Within HSE06 + spin-orbit coupling, a GaSb/In<sub>0.6875</sub>Al<sub>0.3125</sub>As<sub>0.875</sub>Sb<sub>0.125</sub> heterostructure, strained to GaSb (001) is found to have a conduction band offset ΔE<sub>c</sub> (positive if lower in GaSb) of -0.520 eV, a valence band offset ΔE<sub>v</sub> (positive if lower in In<sub>0.6875</sub>Al<sub>0.3125</sub>As<sub>0.875</sub>Sb<sub>0.125</sub>) of 0.519 eV, a calculated bandgap of GaSb of 0.589 eV and a calculated bandgap of In<sub>0.6875</sub>Al<sub>0.3125</sub>As<sub>0.875</sub>Sb<sub>0.125</sub> of 0.588 eV.